DFT results

At the SCAN+rVV10 level, OsAsP (P2/m) shows a volume of 15.6 Å³/atom.
At the r2SCAN+rVV10 level, HfZrGa (P63/mmc) shows a volume of 19.3 Å³/atom.